Simulation summary

We ran DFT-PBEsol on BiHgK (F4̄3m) and found that its phonon-limited resistivity at 300 K along the best direction is 56.50 μΩ cm, its ratio of the highest to the lowest resistivity by direction is 1.00, its phonon-limited resistivity at 77 K by Ziman's formula is 13.18 μΩ cm, its rise of the phonon-limited resistivity with temperature at 300 K is 0.34 % per K, its Drude lifetime of the electrons at 300 K is 22.9 fs and its plasma energy in PBEsol is 1.94 eV. When OsTc₂Ta₂Zr (Cmmm) is calculated with DFT-PBEsol, the phonon-limited resistivity at 300 K along the best direction is 4.23 μΩ cm, the ratio of the highest to the lowest resistivity by direction is 1.41, the phonon-limited resistivity at 77 K by Ziman's formula is 0.61 μΩ cm, the rise of the phonon-limited resistivity with temperature at 300 K is 0.373 % per K, the Drude lifetime of the electrons at 300 K is 37.8 fs and the plasma energy in PBEsol is 5.23 eV. We ran DFT (r2SCAN) on Tl₂AuPd₃Se (P4/nmm) and found that its phonon-limited resistivity at 300 K along the best direction is 51.14 μΩ cm, its ratio of the highest to the lowest resistivity by direction is 12.45, its phonon-limited resistivity at 77 K by Ziman's formula in r2SCAN is 15.93 μΩ cm, its rise of the phonon-limited resistivity with temperature at 300 K in r2SCAN is 0.342 % per K, its Drude lifetime of the electrons at 300 K in r2SCAN is 8.1 fs and its plasma energy in r2SCAN is 2.85 eV. When Zr₂Si₃ (Pmmn) is calculated with DFT (r2SCAN), the phonon-limited resistivity at 300 K along the best direction is 16.56 μΩ cm, the ratio of the highest to the lowest resistivity by direction is 2.58, the phonon-limited resistivity at 77 K by Ziman's formula in r2SCAN is 1.94 μΩ cm, the rise of the phonon-limited resistivity with temperature at 300 K in r2SCAN is 0.404 % per K, the Drude lifetime of the electrons at 300 K in r2SCAN is 15.8 fs and the plasma energy in r2SCAN is 3.78 eV. When Mn₂WB₄ (Immm) is calculated with DFT-PBEsol, the phonon-limited resistivity at 300 K along the best direction is 10.15 μΩ cm, the mean spin polarisation of a current that phonons alone scatter is 38 %, the size of the mean spin polarisation of a current that phonons alone scatter is 38 % and the largest spin polarisation along any direction of a current that phonons alone scatter is 54 %. We ran DFT (r2SCAN) on AlKSi (P4/nmm) and found that its phonon-limited resistivity at 300 K along the best direction is 59.49 μΩ cm, its ratio of the highest to the lowest resistivity by direction is 282.83, its phonon-limited resistivity at 77 K by Ziman's formula in r2SCAN is 11.46 μΩ cm, its rise of the phonon-limited resistivity with temperature at 300 K in r2SCAN is 0.38 % per K, its Drude lifetime of the electrons at 300 K in r2SCAN is 13.2 fs and its plasma energy in r2SCAN is 2.04 eV. We ran DFT-PBEsol on MgPd2Zn (P4/mmm) and found that its phonon-limited resistivity at 300 K along the best direction is 3.17 μΩ cm, its ratio of the highest to the lowest resistivity by direction is 1.93, its phonon-limited resistivity at 77 K by Ziman's formula is 0.82 μΩ cm, its rise of the phonon-limited resistivity with temperature at 300 K is 0.36 % per K, its Drude lifetime of the electrons at 300 K is 28.0 fs and its plasma energy in PBEsol is 6.12 eV. We ran DFT (r2SCAN) on NiLi (P6̄m2) and found that its phonon-limited resistivity at 300 K along the best direction is 4.18 μΩ cm, its ratio of the highest to the lowest resistivity by direction is 5.18, its phonon-limited resistivity at 77 K by Ziman's formula in r2SCAN is 0.68 μΩ cm, its rise of the phonon-limited resistivity with temperature at 300 K in r2SCAN is 0.38 % per K, its Drude lifetime of the electrons at 300 K in r2SCAN is 28.3 fs and its plasma energy in r2SCAN is 5.50 eV.